First-principles data

La5InTe4 in I4/m, spin-orbit: if heavy by derived from Eliashberg theory (on r²SCAN's linear response, with PBEsol's spin-orbit correction) -> thermodynamic critical field at 0 K 0 mT